We ran r2SCAN+U on Bi1 Cs1 Mo1 O6 (Pnma) and found that its cell volume is 594.7 Å³, its number of formula units Z is 4 and its volume per atom is 16.52 Å³.

We ran MACE-MPA-0 (machine-learned potential) on Co2 Fe3 Pt1 (P-3m1) and found that its volume of the unit cell is 75.67 Å³ and its number of atoms in the cell is 6.